Calculated properties

CeCuGe2 [Cmcm]
functional: r²SCAN
number of 5d electrons per cerium atom in filled states: 2.2
normalized first moment of the occupied Ce 5d projected density of states about E_F: -2.83 eV
number of 4f electrons per cerium atom in filled states: 1.2
normalized first moment of the occupied Ce 4f projected density of states about E_F: -0.45 eV
number of 3d electrons per copper atom in filled states: 9.7
normalized first moment of the occupied Cu 3d projected density of states about E_F: -3.86 eV

AlB2N3 [P63mc]
functional: r²SCAN
lowest zone-centre optic mode frequency (negative when imaginary): 130.0 cm-1
orientation-averaged phonon thermal conductivity at room temperature: 87.11 W/(m K)
κ_lat ⊥ c at room temperature: 100.5 W/(m K)
lattice thermal conductivity parallel to c (300 K): 60.34 W/(m K)
average κ_L at room temperature (isotopically pure): 92.08 W/(m K)

CaPtN [P4/mmm]
functional: optB88-vdW
remark: without LO-TO splitting
ω_max(Γ): 826 cm-1

Ba3Bi2TeO9 [P-3c1], holes
functional: HSE06 + spin-orbit coupling
S (300 K, doping 1e+18 cm⁻³): 641 uV/K
S (300 K, doping 1e+19 cm⁻³): 442 uV/K
S (300 K, doping 1e+20 cm⁻³): 244 uV/K
S (300 K, doping 1e+21 cm⁻³): 51 uV/K

sodium metathioborate [R-3c], antisite B on the S sublattice (B_S), 18e site (0.88, 0, 0.25)
functional: HSE
(+2/+1) thermodynamic transition level above the valence band edge: 0.50 eV
(+2/+1) thermodynamic transition level below the conduction band edge: 3.00 eV
(+1/0) thermodynamic transition level above the valence band edge: 0.91 eV
donor ionization energy (+1/0): 2.59 eV
acceptor ionization energy (0/-1): 1.81 eV
(0/-1) thermodynamic transition level below the conduction band edge: 1.68 eV

breyite (calcium metasilicate) [P-1], evaluated at temperature T = 300 K
functional: r²SCAN
third- to second-order force ratio F_3/F_2 in percent at classical thermal displacements: 14
Γ_4ph as a percentage of Γ_total for heat-carrying phonons: 7
percentage contribution of tunneling to thermal conductivity: 17

Ca2EuIrO6 [R-3]
functional: r²SCAN
number of 2p electrons per oxygen atom in filled states: 5.0
normalized first moment of the occupied O 2p projected density of states about E_F: -3.54 eV

BiSF [Pnma]
functional: rSCAN
remark: doubtful: it includes the strain energy of another functional's geometry
enthalpy of formation: -1.41 eV per atom

CaNi5Sn3 [Cmcm]
functional: r²SCAN
small-sphere absorption in water over the 400–700 nm range: 22 μm²/μm³
small-sphere absorption in water over the 700–1350 nm range: 6.3 μm²/μm³

Cu4AuZn8 [I4/mmm]
functional: r²SCAN
compression modulus: 111 GPa

La3CuGeS7 [P63], n-type carriers
functional: r2SCAN + spin-orbit coupling
S (900 K, doping 1e+18 cm⁻³): -708 uV/K
S (900 K, doping 1e+19 cm⁻³): -510 uV/K
S (900 K, doping 1e+20 cm⁻³): -313 uV/K
S (900 K, doping 1e+21 cm⁻³): -120 uV/K

KSbPo2 [C2/c]
functional: r2SCAN+rVV10
electron effective mass m_n* (density of states): 0.77 m₀
N_C (300 K): 1.7e+19 per cm³
energy distance from the lowest conduction band to the next: 0.05 eV
hole mass: 0.85 m₀
valence-band density-of-states effective mass: 1.9 m₀
300 K effective density of valence-band states N_V: 6.6e+19 per cm³